Computed values

formula & space group & theory & NN Sc–In separation [Å] & NN Y–In separation [Å] \\
\hline
Y$_{5}$ScIn$_{6}$ & Immm, No. 71 & r2SCAN & 3.13 & 3.19 \\